According to r²SCAN, lead hexafluorozirconate (Cmme, No. 67) (remark: has imaginary modes) has a minimum phonon frequency (negative if imaginary) of -28 cm⁻¹, a highest lattice vibrational frequency of 598 cm⁻¹ and a maximum ωLO(Γ) of 596 cm⁻¹.
According to r²SCAN, Ba2Cu2F2STe (P4mm, No. 99) (remark: has imaginary modes) has a minimum phonon frequency (negative if imaginary) of -32 cm⁻¹, a highest lattice vibrational frequency of 352 cm⁻¹ and a maximum ωLO(Γ) of 352 cm⁻¹.
At the r²SCAN level, O6Rh2Te (P4_2/mnm, No. 136) (remark: has imaginary modes) shows a minimum phonon frequency (negative if imaginary) of -124 cm⁻¹.
At the r²SCAN level, hexagonal sodium phosphide (P6_3/mmc, No. 194) (remark: has imaginary modes) shows a minimum phonon frequency (negative if imaginary) of -26 cm⁻¹, a highest lattice vibrational frequency of 275 cm⁻¹ and a maximum ωLO(Γ) of 275 cm⁻¹.
At the r²SCAN+U level, AgCoO8S2 (P-1, No. 2) (remark: has imaginary modes) shows a minimum phonon frequency (negative if imaginary) of -67 cm⁻¹ and a highest lattice vibrational frequency of 1227 cm⁻¹.
According to r²SCAN, Lu3TaO7 (C2221) (remark: has imaginary modes) has a minimum phonon frequency (negative if imaginary) of -12 cm⁻¹, a highest lattice vibrational frequency of 913 cm⁻¹ and a maximum ωLO(Γ) of 913 cm⁻¹.
At the r²SCAN+rVV10 level, AuIrTe2 (R-3m, No. 166) (remark: has imaginary modes) shows a minimum phonon frequency (negative if imaginary) of -21 cm⁻¹, a highest lattice vibrational frequency of 228 cm⁻¹ and a maximum ωLO(Γ) of 226 cm⁻¹.
At the r²SCAN level, LaPt2Si2 (P4/nmm, No. 129) (remark: has imaginary modes) shows a minimum phonon frequency (negative if imaginary) of -35 cm⁻¹ and a highest lattice vibrational frequency of 351 cm⁻¹.
At the r²SCAN level, BaS2SeTi (C222_1, No. 20) (remark: has imaginary modes) shows a minimum phonon frequency (negative if imaginary) of -49 cm⁻¹.
At the r²SCAN+U level, AuCrO8S2 (C2/m, No. 12) (remark: has imaginary modes) shows a minimum phonon frequency (negative if imaginary) of -93 cm⁻¹, a highest lattice vibrational frequency of 1242 cm⁻¹ and a maximum ωLO(Γ) of 1230 cm⁻¹.
At the r²SCAN level, Ba3Bi2O8 (R-3m, No. 166) (remark: has imaginary modes) shows a minimum phonon frequency (negative if imaginary) of -84 cm⁻¹, a highest lattice vibrational frequency of 715 cm⁻¹ and a maximum ωLO(Γ) of 714 cm⁻¹.
According to r²SCAN, Y2BiRuO8 (Cmmm) (remark: has imaginary modes) has a minimum phonon frequency (negative if imaginary) of -211 cm⁻¹.